RbTe (P-62m, No. 189) by DFT-r2SCAN -> formation energy -1.0 eV per atom
orthorhombic potassium calcium trifluoride (Pnma, No. 62) by DFT-r2SCAN -> formation energy -3.7 eV per atom
MnTlCs2F6 (I4/mmm, No. 139) by DFT-r2SCAN -> formation energy -2.8 eV per atom
TcAcN3 (Pm-3m, No. 221) by r2SCAN+rVV10 -> formation energy -0.8 eV per atom
V3HfN4 (P4/mmm, No. 123) by DFT-r2SCAN -> formation energy -1.3 eV per atom
Cs2MgH4 (Pnma) by r2SCAN+rVV10 -> formation energy -0.3 eV per atom
cupric sulfide (CuS) (R-3m, No. 166) by DFT-PBEsol -> formation energy -0.2 eV per atom [experiment: CuS (hexagonal, P63/mmc): formation enthalpy -53 kJ/mol]
Ru2NbTi (R-3m, No. 166) by DFT-PBEsol -> formation energy -0.5 eV per atom
B8 barium monoxide by DFT-r2SCAN -> formation energy -2.7 eV per atom [experiment: BaO (Fm-3m): formation enthalpy -553.5 kJ/mol, or -2.868 eV/atom]
PdBa3Br4 (I4/mcm, No. 140) by r2SCAN+rVV10 -> formation energy -2.0 eV per atom
NiCr3Zr2 (P63/mmc, No. 194), no spin by r2SCAN+rVV10 -> formation energy 0.1 eV per atom
Ru2AgNi (P4/mmm, No. 123) by DFT (LDA) -> formation energy 0.5 eV per atom